PBEsol gives MgTe in F-43m a Grüneisen parameter at 300 K of 0.346, a heat capacity C<sub>p</sub> at 300 K of 47.00 J/(mol K) and a standard entropy at 298.15 K of 77.68 J/(mol K). When MgTe (hexagonal, P63mc) is measured, the standard entropy is 74.5 J/(mol K) (298 K).
r2SCAN predicts that CuAlTe2 in I-42d has a Grüneisen parameter at 300 K of 1.023, a heat capacity C<sub>p</sub> at 300 K of 94.32 J/(mol K) and a standard entropy at 298.15 K of 149.56 J/(mol K).
PBEsol gives MgHgTe2 in P-4m2 a Grüneisen parameter at 300 K of 0.319, a heat capacity C<sub>p</sub> at 300 K of 96.04 J/(mol K) and a standard entropy at 298.15 K of 184.92 J/(mol K).
PBEsol gives tetragonal PbTiO<sub>3</sub> a Grüneisen parameter at 300 K of 0.042, a heat capacity C<sub>p</sub> at 300 K of 101.70 J/(mol K) and a standard entropy at 298.15 K of 123.55 J/(mol K). In the lab, PbTiO3 (P4mm) shows a heat capacity of 104.4 J/(mol K) (macedonite, 298.15 K) and a standard entropy of 112 J/(mol K) (298 K).
r2SCAN gives chalcopyrite CuGaS2 in I-42d a Grüneisen parameter at 300 K of 1.118, a heat capacity C<sub>p</sub> at 300 K of 90.32 J/(mol K) and a standard entropy at 298.15 K of 117.56 J/(mol K). Experiment gives CuGaS2 (I-42d) a heat capacity of 89.2 J/(mol K) (single crystal).